{"formula": "Mg3CuO4", "sg": "No. 166", "case": "constrained to the CdMg3O4 lattice", "xc": "PBEsol+DMFT", "maximum long-time d-shell magnetic moment in the paramagnetic phase [μ_B]": 0.938, "largest instantaneous d-electron local moment [μ_B]": 0.969}
{"formula": "Nb4Pd", "sg": "Fmmm", "xc": "PBEsol+DMFT", "maximum long-time d-shell magnetic moment in the paramagnetic phase [μ_B]": 0.124, "largest instantaneous d-electron local moment [μ_B]": 1.745, "quasiparticle mass renormalization": 1.110}
{"formula": "AgRu7", "sg": "No. 42", "case": "constrained to the Co7Ag lattice", "xc": "PBEsol+DMFT", "maximum long-time d-shell magnetic moment in the paramagnetic phase [μ_B]": 0.092, "largest instantaneous d-electron local moment [μ_B]": 1.526, "quasiparticle mass renormalization": 1.147}
{"formula": "InNbHf", "sg": "No. 107", "xc": "PBEsol+DMFT", "maximum long-time d-shell magnetic moment in the paramagnetic phase [μ_B]": 0.253, "largest instantaneous d-electron local moment [μ_B]": 1.796, "quasiparticle mass renormalization": 1.141}
{"formula": "Cu3Ni3Co", "sg": "No. 107", "xc": "PBEsol+DMFT", "maximum long-time d-shell magnetic moment in the paramagnetic phase [μ_B]": 1.193, "largest instantaneous d-electron local moment [μ_B]": 1.694, "quasiparticle mass renormalization": 2.559}
{"formula": "niobium gallium carbide MAX phase", "case": "Br_C, sublattice concentration 1/8", "xc": "PBEsol+DMFT", "maximum long-time d-shell magnetic moment in the paramagnetic phase [μ_B]": 0.112, "largest instantaneous d-electron local moment [μ_B]": 1.714}
{"formula": "Ru2Ba2O7", "sg": "No. 227", "case": "constrained to the Ca2Ru2O7 lattice", "xc": "PBEsol+DMFT", "maximum long-time d-shell magnetic moment in the paramagnetic phase [μ_B]": 0.489, "largest instantaneous d-electron local moment [μ_B]": 1.730, "quasiparticle mass renormalization": 1.276}
{"formula": "Sr3Fe2SnO9", "sg": "P-3", "case": "neutral O vacancy (next to 2 Fe), 45-atom cell", "xc": "PBEsol+DMFT", "maximum long-time d-shell magnetic moment in the paramagnetic phase [μ_B]": 4.217, "largest instantaneous d-electron local moment [μ_B]": 4.311}
{"formula": "niobium diphosphide", "sg": "No. 12", "xc": "PBEsol+DMFT", "maximum long-time d-shell magnetic moment in the paramagnetic phase [μ_B]": 0.048, "largest instantaneous d-electron local moment [μ_B]": 1.695, "quasiparticle mass renormalization": 1.045}
{"formula": "Co2FeB", "sg": "No. 62", "case": "biaxially strained by +0.5% in the (100) plane", "xc": "PBEsol+DMFT", "maximum long-time d-shell magnetic moment in the paramagnetic phase [μ_B]": 1.559, "largest instantaneous d-electron local moment [μ_B]": 2.231, "quasiparticle mass renormalization": 2.472}
{"formula": "NbW3C2Si2", "sg": "No. 156", "xc": "PBEsol+DMFT", "maximum long-time d-shell magnetic moment in the paramagnetic phase [μ_B]": 0.081, "largest instantaneous d-electron local moment [μ_B]": 1.690, "quasiparticle mass renormalization": 1.016}
{"formula": "NbCo2Zn", "sg": "Fm-3m", "xc": "PBEsol+DMFT", "maximum long-time d-shell magnetic moment in the paramagnetic phase [μ_B]": 0.379, "largest instantaneous d-electron local moment [μ_B]": 1.733, "quasiparticle mass renormalization": 1.662}
{"formula": "Ru5W", "case": "slab cut parallel to the (10-10) plane, t_film ≈ 8 Å, surface ∥ parent {11-20}_hex", "xc": "PBEsol+DMFT", "maximum long-time d-shell magnetic moment in the paramagnetic phase [μ_B]": 0.335, "largest instantaneous d-electron local moment [μ_B]": 1.625, "quasiparticle mass renormalization": 1.276}
{"formula": "Pd3MnLa2Sb4", "sg": "No. 21", "case": "As_Sb (site 2 of 3), sublattice concentration 1/12", "xc": "PBEsol+DMFT", "remark": "not the ground state", "maximum long-time d-shell magnetic moment in the paramagnetic phase [μ_B]": 3.546, "largest instantaneous d-electron local moment [μ_B]": 3.678}
{"formula": "V2Nb3HfN6", "sg": "No. 156", "case": "Pb_Hf, sublattice concentration 1/4", "xc": "PBEsol+DMFT", "maximum long-time d-shell magnetic moment in the paramagnetic phase [μ_B]": 0.182, "largest instantaneous d-electron local moment [μ_B]": 1.722}
{"formula": "Ni3Co3Ir2", "sg": "No. 25", "case": "1/1 superlattice", "xc": "PBEsol+DMFT", "maximum long-time d-shell magnetic moment in the paramagnetic phase [μ_B]": 0.943, "largest instantaneous d-electron local moment [μ_B]": 1.679, "quasiparticle mass renormalization": 2.145}
{"formula": "MnHfO4", "sg": "No. 13", "xc": "PBEsol+DMFT", "remark": "not the ground state", "maximum long-time d-shell magnetic moment in the paramagnetic phase [μ_B]": 2.938, "largest instantaneous d-electron local moment [μ_B]": 3.134}
{"formula": "A15 SnV3", "case": "uniaxial [111] strain of -3.6%", "xc": "PBEsol+DMFT", "maximum long-time d-shell magnetic moment in the paramagnetic phase [μ_B]": 0.365, "largest instantaneous d-electron local moment [μ_B]": 1.951, "quasiparticle mass renormalization": 1.399}
{"formula": "ScPd2Ga", "sg": "Fm-3m", "xc": "PBEsol+DMFT", "maximum long-time d-shell magnetic moment in the paramagnetic phase [μ_B]": 0.016, "largest instantaneous d-electron local moment [μ_B]": 0.749, "quasiparticle mass renormalization": 1.012}
{"formula": "ordered NbS1.25Se0.75", "sg": "No. 156", "xc": "PBEsol+DMFT", "maximum long-time d-shell magnetic moment in the paramagnetic phase [μ_B]": 0.295, "largest instantaneous d-electron local moment [μ_B]": 1.714, "quasiparticle mass renormalization": 1.212}
{"formula": "SnCoLi2O4", "sg": "No. 10", "xc": "PBEsol+DMFT", "maximum long-time d-shell magnetic moment in the paramagnetic phase [μ_B]": 2.875, "largest instantaneous d-electron local moment [μ_B]": 2.897}
{"formula": "Pd5HgSe", "sg": "P4/mmm", "case": "Te substituting for Se, 1 in 4", "xc": "PBEsol+DMFT", "maximum long-time d-shell magnetic moment in the paramagnetic phase [μ_B]": 0.022, "largest instantaneous d-electron local moment [μ_B]": 0.675}
{"formula": "W2Nb2S7Te", "sg": "No. 156", "xc": "PBEsol+DMFT", "maximum long-time d-shell magnetic moment in the paramagnetic phase [μ_B]": 0.323, "largest instantaneous d-electron local moment [μ_B]": 1.726, "quasiparticle mass renormalization": 1.151}
{"formula": "ZnTi2Hf", "sg": "No. 123", "xc": "PBEsol+DMFT", "maximum long-time d-shell magnetic moment in the paramagnetic phase [μ_B]": 0.218, "largest instantaneous d-electron local moment [μ_B]": 1.692, "quasiparticle mass renormalization": 1.186}
{"formula": "Rb2CuVCl6", "sg": "P-3m1", "xc": "PBEsol+DMFT", "maximum long-time d-shell magnetic moment in the paramagnetic phase [μ_B]": 2.965, "largest instantaneous d-electron local moment [μ_B]": 3.092}
{"formula": "Pt4Zn3Nb", "sg": "No. 139", "xc": "PBEsol+DMFT", "maximum long-time d-shell magnetic moment in the paramagnetic phase [μ_B]": 0.318, "largest instantaneous d-electron local moment [μ_B]": 1.720, "quasiparticle mass renormalization": 1.119}
{"formula": "PtCo2Te6", "sg": "No. 162", "case": "(10-10)-oriented surface, 11.6 Å slab", "xc": "PBEsol+DMFT", "maximum long-time d-shell magnetic moment in the paramagnetic phase [μ_B]": 0.454, "largest instantaneous d-electron local moment [μ_B]": 1.455, "quasiparticle mass renormalization": 1.317}
{"formula": "Mn2Cr2V7Ta", "sg": "No. 107", "xc": "PBEsol+DMFT", "maximum long-time d-shell magnetic moment in the paramagnetic phase [μ_B]": 0.223, "largest instantaneous d-electron local moment [μ_B]": 1.938, "quasiparticle mass renormalization": 1.247}
{"formula": "Pt3Co", "sg": "No. 221", "case": "under biaxial strain of +2% in the (110) plane, other dimensions fixed", "xc": "PBEsol+DMFT", "maximum long-time d-shell magnetic moment in the paramagnetic phase [μ_B]": 1.756, "largest instantaneous d-electron local moment [μ_B]": 1.976}
{"formula": "GaNiRuMn", "sg": "No. 216", "xc": "PBEsol+DMFT", "maximum long-time d-shell magnetic moment in the paramagnetic phase [μ_B]": 3.392, "largest instantaneous d-electron local moment [μ_B]": 3.591}
{"formula": "Co12Sc2P7", "sg": "No. 174", "xc": "PBEsol+DMFT", "maximum long-time d-shell magnetic moment in the paramagnetic phase [μ_B]": 0.342, "largest instantaneous d-electron local moment [μ_B]": 1.424}
{"formula": "InGaFe", "sg": "No. 47", "xc": "PBEsol+DMFT", "maximum long-time d-shell magnetic moment in the paramagnetic phase [μ_B]": 0.545, "largest instantaneous d-electron local moment [μ_B]": 1.816, "quasiparticle mass renormalization": 1.665}